First-principles data

Q: What does r2SCAN+D3(BJ) give for Se [P4₂/mnm] (remark: doubtful: the k-mesh, or the interpolation on it, may be too coarse)?
A: The unit cell volume is 106.6 Å³ and the number of atoms in the cell is 4.

Task: estimate the MACE-MPA-0 (machine-learned potential) result for HfZrO₄ [Pc].
Answer: unit-cell volume 138.5 Å³ and number of atoms in the cell 12

Q: What does HSEsol+SOC give for Ta₅Mo [P2/m]?
A: The volume of the unit cell (6 atoms) is 103.5 Å³ and the volume per atom is 17.24 Å³.

Q: What does r2SCAN give for Ca₅Ga₂P₄ [Cmce]?
A: The unit cell volume is 1198 Å³ and the number of atoms in the cell is 44.

Task: estimate the r2SCAN result for Ga₁₁Ti₂V₁₁O₄₈ [P1].
Answer: cell volume (72 atoms) 702.7 Å³ and volume per atom 9.760 Å³

Q: What does PBEsol give for ZnSnSb₂ [I-42d]?
A: The unit cell volume is 497.3 Å³ and the number of formula units Z is 4.

Task: estimate the r2SCAN result for Na₂BeO₂ [P2₁/c].
Answer: unit cell volume (Z = 8) 465.6 Å³

Q: What does r2SCAN+rVV10 give for Ag₂PdI₄ [Cmce]?
A: The volume of the conventional unit cell is 859.6 Å³ and the number of atoms in the cell is 28.

Q: What does vdW-DF-cx give for Sr₂ZnO₃ [Immm]?
A: The unit-cell volume (Z = 2) is 178.1 Å³.

Q: What does r2SCAN give for ErIrIn [P-62m]?
A: The conventional cell volume is 186.8 Å³ and the number of atoms in the cell is 9.

Task: estimate the PBE result for BeZn₃Te₄ [Pm].
Answer: unit-cell volume 220.6 Å³ and number of formula units Z 1

Q: What does r2SCAN give for HgZnTe₂ [Pna2₁]?
A: The cell volume is 508.5 Å³ and the number of formula units Z is 4.

Q: What does r2SCAN give for PdNiSi2 [Pmmn]?
A: The conventional cell volume (8 atoms) is 102.9 Å³ and the volume per atom is 12.87 Å³.

Task: estimate the MACE-MPA-0 (machine-learned potential) result for CaHOBr [P63mc].
Answer: unit cell volume (Z = 2) 142.0 Å³

Task: estimate the PBEsol result for Nb₈Ni₂AlSi [P422].
Answer: conventional cell volume (12 atoms) 190.1 Å³

Task: estimate the r2SCAN result for TlGa₃Al₄I₁₆ [P1].
Answer: unit cell volume 1057 Å³ and number of atoms in the cell 24